Calculated properties

Compound; Space group; Method; Result; observed
Tm6UO12; R-3; r2SCAN; "entropy of lattice vibrations at 50 K 34 J/(mol K); entropy of lattice vibrations at 100 K 118 J/(mol K); entropy of lattice vibrations at 200 K 283 J/(mol K); entropy of lattice vibrations at 298 K 422 J/(mol K); entropy of lattice vibrations at 600 K 712 J/(mol K); entropy of lattice vibrations at 1000 K 946 J/(mol K)"; -
CeGa2Al2; I4/mmm; r2SCAN; "E_above_hull 0.0 meV/atom; atomization energy per atom 3.88 eV per atom; DOS(EF) 0.54 per eV per atom; bare Sommerfeld coefficient 6.35 mJ/(mol K²); D_calc 5.60 g/cc"; Sommerfeld coefficient = 80 mJ/(mol K²)
TlAg2InSe4; I-4; r2SCAN+rVV10; "E_above_hull 31 meV/atom; atomization energy per atom 3.12 eV per atom; DOS(EF) 0.003 per eV per atom; bare Sommerfeld coefficient 0.056 mJ/(mol K²); D_calc 6.27 g/cc; E_form (SOC) -0.351 eV per atom"; -
anti-CdI2-type dititanium oxide (Ti2O); -; PBEsol+DMFT; Sommerfeld parameter γ 3.018 mJ/(mol K²); -
Rh2Pt2Cu; C2/m; r2SCAN; "E_above_hull 46 meV/atom; atomization energy per atom 5.28 eV per atom; DOS(EF) 1.22 per eV per atom; bare Sommerfeld coefficient 14.35 mJ/(mol K²); D_calc 15.68 g/cc; E_form (SOC) -0.051 eV per atom"; -
GdMoC2; Pnma; r2SCAN; "E_above_hull 31 meV/atom; atomization energy per atom 6.52 eV per atom; DOS(EF) 0.32 per eV per atom; bare Sommerfeld coefficient 3.00 mJ/(mol K²); D_calc 8.68 g/cc"; -
Sr2TmSbO6; P21/c; r2SCAN; "entropy of lattice vibrations at 50 K 17 J/(mol K); entropy of lattice vibrations at 100 K 64 J/(mol K); entropy of lattice vibrations at 200 K 157 J/(mol K); entropy of lattice vibrations at 298 K 231 J/(mol K); entropy of lattice vibrations at 600 K 385 J/(mol K); entropy of lattice vibrations at 1000 K 507 J/(mol K)"; -
CaFeIn4; Pmma; r2SCAN; "E_above_hull 119 meV/atom; atomization energy per atom 2.90 eV per atom; DOS(EF) 0.31 per eV per atom; bare Sommerfeld coefficient 4.38 mJ/(mol K²); D_calc 6.62 g/cc"; -
NbPtTe5; Cmcm; r2SCAN+rVV10; "E_above_hull 0.0 meV/atom; atomization energy per atom 4.07 eV per atom; DOS(EF) 0.21 per eV per atom; bare Sommerfeld coefficient 3.50 mJ/(mol K²); D_calc 7.81 g/cc; E_form (SOC) -0.428 eV per atom"; -
TiPt9Zn2; P4/mmm; r2SCAN; "E_above_hull 3 meV/atom; atomization energy per atom 5.48 eV per atom; DOS(EF) 0.77 per eV per atom; bare Sommerfeld coefficient 21.7 mJ/(mol K²); D_calc 18.04 g/cc; E_form (SOC) -0.562 eV per atom"; -
EuAmO4; R-3m; r2SCAN; "atomization energy per atom 5.57 eV per atom; DOS(EF) 0.31 per eV per atom; bare Sommerfeld coefficient 4.32 mJ/(mol K²); D_calc 9.78 g/cc; E_form (SOC) -3.026 eV per atom"; -
BaLaAu10; Pmmm; r2SCAN; "E_above_hull 37 meV/atom; atomization energy per atom 3.83 eV per atom; DOS(EF) 0.46 per eV per atom; bare Sommerfeld coefficient 13.2 mJ/(mol K²); D_calc 14.35 g/cc; E_form (SOC) -0.498 eV per atom"; -